According to HSE06, SrCa7Mn7CrO21 in P1 has a largest magnitude of the magnetisation integrated over one Mn-centred atomic sphere of 3.36 μ_B and a largest magnitude of the magnetisation integrated over one Cr-centred atomic sphere of 1.54 μ_B.
According to HSE06, AgCuF3 in C2/c has a largest magnitude of the magnetisation integrated over one Cu-centred atomic sphere of 0.82 μ_B.